{"compound": "C12H10B2N2O2", "space_group": "P21/c", "method": "r2SCAN+rVV10", "unit cell volume (56 atoms) [Å³]": 533.1}
{"compound": "C2N2Nb3Zr", "space_group": "P3m1", "method": "DFT (PBEsol)", "unit cell volume [Å³]": 88.26, "number of atoms in the cell": 8, "volume per atom [Å³]": 11.03}
{"compound": "Ag2Au3O10Sc5", "space_group": "C2/m", "method": "DFT (r2SCAN)", "unit cell volume (Z = 2) [Å³]": 551.6}
{"compound": "WC-type tantalum(IV) carbide", "method": "DFT (r2SCAN)", "unit cell volume [Å³]": 23.12, "number of formula units Z": 1}
{"compound": "TiO2 (titanium(IV) oxide)", "space_group": "Pna21", "method": "LDA+U", "unit-cell volume (12 atoms) [Å³]": 292.8, "volume per atom [Å³]": 24.40}
{"compound": "Ca3PdAu", "space_group": "P21/c", "method": "DFT (r2SCAN)", "volume of the conventional unit cell (Z = 4) [Å³]": 546.8, "volume per atom [Å³]": 27.34}
{"compound": "ZrOs2", "space_group": "P63/mmc", "method": "DFT (PBEsol)", "cell volume [Å³]": 197.8, "number of formula units Z": 4, "volume per atom [Å³]": 16.48}
{"compound": "CdMn3N", "space_group": "Pm-3m", "method": "PET-OMat-S (machine-learned potential)", "remark": "not the ground state", "cell volume V [Å³]": 64.70, "number of atoms in the cell": 5}
{"compound": "GeIrLa", "space_group": "P-6m2", "method": "PET-OMat-S (machine-learned potential)", "unit cell volume (3 atoms) [Å³]": 68.16}
{"compound": "L12 CdPt3", "method": "SCAN", "volume of the unit cell [Å³]": 62.50, "number of formula units Z": 1, "volume per atom [Å³]": 15.63}
{"compound": "Cr2Rh2C", "space_group": "R-3m", "method": "DFT (r2SCAN)", "unit-cell volume (hexagonal axes, 15 atoms) [Å³]": 169.9}
{"compound": "Al4SrZn3", "space_group": "P4/mmm", "method": "PET-MAD-S 1.6 (machine-learned potential)", "cell volume [Å³]": 152.9, "number of formula units Z": 1, "volume per atom [Å³]": 19.11}